DFT results

| Compound | Symmetry | Method | rms Fermi velocity [×10⁶ m/s] | Logarithmic average phonon frequency ω_log [meV] | Allen–Dynes root-mean-square phonon frequency ω_2 [meV] | λ⟨(ħω)²⟩ [meV²] | Phonon energy at which the cumulative electron-phonon coupling λ(ω) reaches half its total [meV] | Maximum phonon energy [meV] |
|---|---|---|---|---|---|---|---|---|
| ThCoGa | #189 | PBEsol with spin–orbit coupling | 0.31 | 13 | 15 | 88 | 14 | 31 |